Computed values

Compound & Symmetry & Functional & Width of hyperbolic range [eV] & Mean interband ε2 from 800 to 2500 nm \\
\hline
BaInGeF & P4/nmm, tetragonal & r2SCAN+rVV10 & 0.49 & 0.49 \\
Sc$_{2}$IrZn & P4/mmm, tetragonal & r2SCAN & 0.00 & 29 \\
BaNiIn$_{4}$ & Cmcm, orthorhombic & r2SCAN & 0.00 & 48 \\
Sr$_{2}$AgIn$_{3}$ & Cm, monoclinic & r2SCAN & 0.00 & 28 \\
Y$_{4}$Pt$_{3}$Zn & Pmm2, orthorhombic & r2SCAN & 0.00 & 42 \\
Ni$_{2}$SnSe$_{3}$ & R$\bar{3}$m, rhombohedral & r2SCAN+rVV10 & 0.00 & 29 \\
LaAu3Al3 & Pmmn & r2SCAN & 0.00 & 42 \\
Sr$_{2}$Rh$_{4}$ZnSn$_{3}$ & P$\bar{4}$m2, tetragonal & r2SCAN & 0.00 & 38 \\
BaSr$_{3}$Cu$_{4}$ & P3m1, trigonal & r2SCAN+rVV10 & 0.00 & 31 \\
Ag$_{2}$Zn$_{3}$Al$_{4}$ & P3m1, trigonal & r2SCAN & 0.00 & 134 \\
Ba$_{2}$RhIr$_{3}$Sn$_{4}$ & P$\bar{4}$m2, tetragonal & r2SCAN & 0.00 & 39 \\
Cu8Al & I4/mmm & r2SCAN & 0.00 & 16 \\
Sr$_{3}$Mn$_{2}$ScO$_{9}$ & P$\bar{3}$m1, trigonal & r2SCAN+U & 0.00 & 1.4 \\
ScMnFeSi$_{2}$ & I$\bar{4}$m2, tetragonal & r2SCAN & 0.00 & 34 \\
Ba2RhPtBi4 & Amm2 & r2SCAN+rVV10 & 0.00 & 27 \\
Sr$_{2}$NiPd$_{3}$Ge$_{4}$ & P$\bar{4}$m2, tetragonal & r2SCAN & 0.00 & 36 \\
SrMg$_{9}$Ir$_{2}$ & I4$_{1}$/amd, tetragonal & r2SCAN & 0.00 & 50 \\
ScMgSn2 & I4/mmm & r2SCAN & 0.00 & 39 \\
La$_{2}$Pd$_{2}$Al & P4/mbm, tetragonal & r2SCAN & 0.00 & 39 \\
Ba$_{2}$MgAg$_{6}$Zn & C2/m, monoclinic & r2SCAN & 0.00 & 40 \\
Ca2MgIn5 & I4/mmm & r2SCAN & 0.00 & 61 \\
Hf$_{6}$GeSb$_{2}$ & P$\bar{6}$2m, hexagonal & r2SCAN & 0.00 & 33 \\
LaYCuAg & P4mm, tetragonal & r2SCAN & 0.00 & 33 \\
SrPt$_{2}$Ga$_{2}$ & I4/mmm, tetragonal & r2SCAN & 0.00 & 28 \\